Computed values

When orthorhombic Cs2ZrPAs [Immm] is calculated with PBE, the unit cell volume (Z = 2) is 413.9 Å³.
We ran MACE-MPA-0 (machine-learned potential) on rhombohedral Au2CdMnCl6 [R3] (remark: doubtful: it relaxed to a cell whose proportions differ from the given one's by over 8%) and found that its conventional cell volume (hexagonal axes) is 860.0 Å³ and its number of formula units Z is 3.